Simulation summary

When K2CeSi6O15 [C2/c] is calculated with r2SCAN, the mean atoms-in-molecules (AIM) basin volume for K is 20.1 Å³, the mean atoms-in-molecules (AIM) basin volume for Ce is 15.9 Å³, the mean atoms-in-molecules (AIM) basin volume for Si is 2.8 Å³ and the mean atoms-in-molecules (AIM) basin volume for O is 17.7 Å³.
We ran r2SCAN+rVV10 on C12H12Cl2CuN2O10 [P-1] and found that its shortest H–O bond length is 0.97 Å, its shortest H–C bond length is 1.08 Å, its shortest N–C bond length is 1.32 Å, its shortest C–C distance is 1.36 Å, its shortest O–Cl bond length is 1.44 Å and its shortest N–Cu bond length is 1.96 Å.